crystal, symmetry, method, energy of the self-trapped hole level above the valence band maximum [eV], self-trapped hole (STH) binding energy [eV]
GeTeS, P21/c, r²SCAN+rVV10, 0.51, 0.10